Crystal	Space group	Functional	Result
C2H10MoN2O10S2	C2/c	r2SCAN+U+rVV10	E_above_hull 103 meV per atom; calculated density 2.61 g/cm3
AgCrS₄Ti	P1, no. 1	r2SCAN meta-GGA	E_above_hull 15 meV per atom; cohesive energy per atom 4.32 eV atom⁻¹; calculated density 4.02 g/cm3